Computed values

With DFT-r2SCAN, we obtain for rhombohedral Ru$_2$CO (space group R3m, no. 160) (remark: doubtful: the gap is so narrow that the bands may be inverted) a mean electron mass of 0.63 m_e.